Simulation summary

Formula  Symmetry  Theory  Result
rhombohedral AgAu₂Ga  R3̄m  hybrid DFT (HSE06)  cell volume V (hexagonal axes) 208.5 Å³; number of formula units Z 3; volume per atom 17.37 Å³
tetragonal spinel trimanganese tetraoxide  -  PBE+U  cell volume V 331.8 Å³; number of formula units Z 4; volume per atom 11.85 Å³
tetragonal Mn₂O₁₂Pb₃SiV₂  I4₁/acd  r²SCAN+U  cell volume V 2134 Å³; number of formula units Z 8
La2Si2O7  C2/m  SevenNet-l3i5+D3(BJ) (machine-learned potential)  cell volume V (Z = 2) 323.8 Å³
cubic K₃Sb  -  SevenNet-l3i5 (machine-learned potential)  cell volume V 632.0 Å³; number of atoms in the cell 16
tetragonal ISbZn₂  I4̄2d  r²SCAN+D4  cell volume V 488.5 Å³; number of atoms in the cell 16
rhombohedral ZnSiF₆ (zinc fluorosilicate)  R3̄  r²SCAN+rVV10  cell volume V (hexagonal axes) 255.1 Å³; number of atoms in the cell 24
rhombohedral LaPd₂Si  R3̄m  optB88-vdW  cell volume V (hexagonal axes, 12 atoms) 247.0 Å³; volume per atom 20.58 Å³